Computed values

Hf1 O10 Ti1 W2 [Pmm2] / DFT (PBEsol) / volume of the conventional unit cell: 173.1 Å³ / number of formula units Z: 1 / volume per atom: 12.37 Å³
Ca2 Fe1 Nb1 O6 [Pmm2] / DFT (PBE) / volume of the conventional unit cell (10 atoms): 124.9 Å³ / volume per atom: 12.49 Å³
NbCoPd [Imm2] / WC / volume of the conventional unit cell (6 atoms): 85.40 Å³ / volume per atom: 14.23 Å³
I2 Pd1 Se6 [P-1] / rev-vdW-DF2 / volume of the conventional unit cell (Z = 1): 253.0 Å³
dolomite-type BaB2SnO6 / r2SCAN meta-GGA / volume of the conventional unit cell (hexagonal axes): 387.5 Å³ / number of formula units Z: 3
wurtzite InN / PBE+D3(BJ) / volume of the conventional unit cell (4 atoms): 63.79 Å³
As1 Te2 [C2/m] / HSE06 hybrid DFT / volume of the conventional unit cell (12 atoms): 352.2 Å³
Zr3MnB7 [Cmcm] / r2SCAN meta-GGA / volume of the conventional unit cell: 442.6 Å³ / number of formula units Z: 4